{"formula": "Mn3Co2Ge5", "sg": "P3m1", "xc": "DFT-r2SCAN", "remark": "the magnetic order is undecided", "magnetic moment per atom [μB per atom]": 1.1}
{"formula": "AgCd2GaSe4", "sg": "Pm", "xc": "r2SCAN+SOC", "remark": "The undoped crystal's own electrons and holes change the coefficient by 10 μV/K or more up to 10²⁰ per cm³ at 300 K, up to 10²⁰ at 600 K and up to 10²⁰ at 900 K, and the second set's often at heavier doping and lower temperature too. Those values, of which some even have their sign reversed, hang on the gap, and on giving electrons and holes the same relaxation time. r2SCAN usually makes a gap too narrow. HSE06 gives these bands a gap of 0.02 eV", "intrinsic conductivity normalised by the relaxation time τ at 300 K [×10¹⁸ per Ω m s]": 3.4, "intrinsic conductivity normalised by the relaxation time τ at 600 K [×10¹⁸ per Ω m s]": 7.9, "intrinsic conductivity normalised by the relaxation time τ at 900 K [×10¹⁸ per Ω m s]": 12}